Calculated properties

## monoclinic Ba4Cl4ISb (Cm)
PBEsol0+SOC results
calculated band gap: 2.79 eV

## C10H10BrO5P (P-1)
r²SCAN+rVV10 results
shear modulus: 7.8 GPa
Young's modulus: 20.3 GPa
Poisson ratio: 0.31
density: 1.99 g/cm³
hydrostatic bulk modulus: 13.6 GPa
universal anisotropy index: 6.7

## rhombohedral caesium hexafluoroantimonate (CsSbF6) (R-3), Si_{Sb} center
DD-RSH-CAM results
transition level above valence band (+1/0): 5.13 eV
transition level below conduction band (+1/0): 7.29 eV
transition level above valence band (0/-1): 5.84 eV
transition level below conduction band (0/-1): 6.58 eV

## Cu(100) [Fm-3m]/SrWO4(001) [I4_1/a]
r²SCAN+rVV10 results
remark: this method failed a lab check: work of separation
work of separation: 0.637 J/m²

## Si2N2O (Cmc21), B on Si's site next to C on N's site
PBE0 results
remark: B_Si–C_N(+2) has rearranged away from the named sites; the host may rearrange around B_Si–C_N(+2); B_Si–C_N can rearrange into a lower defect
binding energy (positive if they attract) (B_Si(+1) + C_N(+1) → B_Si–C_N(+2)): 2.40 eV

## Mo2Cr3C2 (C2/m)
DFT (r2SCAN) results
hydrostatic bulk modulus: 278 GPa

## hexagonal AlMnS7Y3 (P6_3)
DFT (r2SCAN) results
largest spin moment within a sphere: 4.18 μB
mean spin splitting in the top 1 eV of filled states: 0.015 eV
mean spin splitting in the bottom 1 eV of empty states: 0.022 eV
best other order less best altermagnet: 0.1 meV per magnetic atom

## La2Co2In2C (C2/m)
DFT (r2SCAN) results
quadrupole coupling size (Co): 34.1 MHz
highest NQR line (Co): 7.09 MHz
field gradient Vzz (In): -11.7 ×10²¹ V/m²
field gradient's asymmetry (In): 0.90
quadrupole coupling size (In): 218 MHz
highest NQR line (In): 33.9 MHz